Within optB88-vdW, SrCuBiTe3 [P21/m] is found to have a mean electron mass of 0.22 m_e. Within r2SCAN+U, LiEuP3O9 [P-1] is found to have a mean spins with what they induce (Eu) of 7 μB. GeB2O3F2 [P31m] was studied in r2SCAN+rVV10, where its energy of formation equals -2.5 eV/atom. Y2GaP [Cmcm] was studied in r2SCAN meta-GGA, where its calculated band gap equals 0.0 eV. Within r2SCAN meta-GGA, GaAl2N3 [Cm] is found to have an elastic constant (C44) of 123 GPa, an elastic constant (C55) of 136 GPa, an elastic constant (C66) of 117 GPa, an elastic constant (C15) of -19.3 GPa, an elastic constant (C25) of 15.8 GPa and an elastic constant (C35) of 14.6 GPa. Mn at the Mg position in SrMgP3O2N5 [P21/c] was studied in r2SCAN with HSE06 band edges, where its emission width at 300 K (electron capture at charge +1) equals 0.74 eV. Hf4MoPd [P4/mmm] was studied in r2SCAN meta-GGA, where its permittivity at 633 nm (ε1) equals -0.13 and its permittivity at 633 nm (ε2) equals 18. Within r2SCAN and r2SCAN+rVV10, SiSe [Cmc21] is found to have a largest Pockels coefficient of 96.4 pm/V, a largest n3r of 2494 pm/V and a largest n3r over the permittivity along the field of 169 pm/V. Ru3Rh3Pt [P63/m] was studied in r2SCAN meta-GGA, where its field gradient Vzz (Ru) equals -0.93 ×10²¹ V/m², its quadrupole coupling size (Ru) equals 10.3 MHz, its highest NQR line (Ru) equals 2.86 MHz, its field gradient Vzz (Rh) equals 0.97 ×10²¹ V/m² and its field gradient's asymmetry (Rh) equals 0.68. CoNi3 [R-3m] was studied in EAM (force field), where its lowest optical phonon at the zone centre (negative if imaginary) equals 99.79 cm⁻¹. MgBe2P2 [P-3m1] was studied in SOGGA, where its calculated band gap equals 0.5 eV. ScInIrO6 [P-31c] was studied in r2SCAN meta-GGA, where its mean Bader basin volume (Sc) equals 8.2 Å³, its mean Bader basin volume (In) equals 11.9 Å³, its mean Bader basin volume (Ir) equals 10.6 Å³ and its mean Bader basin volume (O) equals 12.7 Å³. Within r2SCAN with HSE06 band edges, AlGaN2 (0001) with a RhSi overlayer (remark: this method failed its lab check) is found to have a hole barrier of 2.90 eV. Ni at the Sn position in SrSnO3 (strontium tin oxide) [Cmcm] (under the most favorable growth conditions for the defect) was studied in r2SCAN with HSE06 band edges (remark: further charges may be stable), where its formation energy with Fermi level at valence band top (charge +1) equals 0.78 eV, its formation energy with Fermi level at valence band top (charge 0) equals 1.79 eV, its formation energy with Fermi level at valence band top (charge -1) equals 3.96 eV and its formation energy with Fermi level at valence band top (charge -2) equals 6.62 eV. Within r2SCAN meta-GGA, CaNbF6 [C2] is found to have a mean spins with what they induce (Nb) of 1 μB. Al on Si's site next to interstitial F in 4H-SiC [P63mc] was studied in HSE06 hybrid DFT (remark: at or just beyond a band edge in HSE06), where its transition level above valence band (+1/0) equals -0.06 eV and its transition level below conduction band (+1/0) equals 3.20 eV. WMn4Al3 [P4/mmm] was studied in r2SCAN meta-GGA, where its states at the Fermi level equals 0.32 per eV per atom. Within r2SCAN+rVV10, CsNaSnBr6 [P312] is found to have an energy above hull of 78 meV/atom, a cohesive energy of 2.85 eV/atom, a density of 3.54 g/cm³ and a formation energy with spin-orbit coupling of -1.261 eV/atom. a film of YPt3 (110) on ZnSe (110) was studied in r2SCAN+rVV10 (remark: this method failed a lab check: work of separation), where its work of separation equals 2.15 J/m². BaRhInSn [R3m] was studied in r2SCAN meta-GGA, where its resistivity times mean free path along worst axis equals 20.6 ×10⁻¹⁶ Ω m². C11H10CrO3 [P21/m] was studied in r2SCAN+rVV10, where its nearest neighbours (H–C) equals 1.08 Å, its nearest neighbours (C–O) equals 1.16 Å, its nearest neighbours (C–C) equals 1.41 Å and its nearest neighbours (Cr–C) equals 1.81 Å. Within r2SCAN+rVV10, ordered Hf0.5Ti1.5S3 [R-3] is found to have a net moment of 0.0 μB/atom. CuC2O2N2H10Cl2 [P-1] was studied in r2SCAN+rVV10, where its energy above hull equals 370 meV/atom, its cohesive energy equals 3.55 eV/atom and its density equals 2.18 g/cm³. Within r2SCAN meta-GGA, Y2MgAg5 [I4/mmm] is found to have a resistivity times mean free path along worst axis of 18.5 ×10⁻¹⁶ Ω m². Within r2SCAN meta-GGA, Ni2AuAl3 [P4/mmm] is found to have an electrons per atom (filled shells, Ni 3d) of 9.0, a band centre from the Fermi level (filled shells, Ni 3d) of -2.45 eV, an electrons per atom (filled shells, Au 5d) of 9.6, a band centre from the Fermi level (filled shells, Au 5d) of -6.00 eV, an electrons per atom (filled shells, Al 3p) of 2.4 and a band centre from the Fermi level (filled shells, Al 3p) of -4.77 eV. O-terminated diamond (001) with a MoNi4 overlayer was studied in r2SCAN with HSE06 band edges (remark: this method failed its lab check), where its electron barrier equals 3.55 eV and its hole barrier equals 1.75 eV. Within r2SCAN meta-GGA, MoRhPt2 [Pmm2] is found to have a unscreened plasma energy of free electrons of 6.47 eV, a least unscreened plasma energy over polarisations of 4.77 eV, a plasmonic quality −ε1/ε2 at 633 nm of 0.10, a sunlight absorbed by an opaque piece of 28 %, a daylight through a 10 nm film of 7 % and a width of hyperbolic range of 0.00 eV. Within r2SCAN+rVV10, a (110) slab of scheelite-type rubidium perrhenate is found to have a surface energy of 0.3 J/m2. A missing O atom in wollastonite-type calcium metagermanate (2i Wyckoff site with reduced coordinates (0.26, 0.32, 0.27)) was studied in r2SCAN with HSE06 band edges (remark: further charges may be stable), where its transition level above valence band (+2/0) equals 1.49 eV and its transition level below conduction band (+2/0) equals 3.93 eV. Within r2SCAN with spin–orbit coupling, holes in Y3ScO6 [Cmc21] is found to have a highest power factor over relaxation time (300 K) of 11 ×10¹⁰ W/(m K² s), a highest power factor over relaxation time (600 K) of 18 ×10¹⁰ W/(m K² s) and a highest power factor over relaxation time (900 K) of 24 ×10¹⁰ W/(m K² s). PtSi (101)/InSe (0001) (P63/mmc) was studied in r2SCAN+rVV10 with HSE06 band edges (remark: this method failed a lab check: a barrier's change between two metals on one substrate), where its electron barrier equals 0.128 eV and its hole barrier equals 0.994 eV. Within r2SCAN meta-GGA, L12 yttrium trialuminide [Pm-3m] is found to have a states at the Fermi level per eV per atom of its element (Y 4d) of 0.43 and a states at the Fermi level per eV per atom of its element (Al 3p) of 0.18.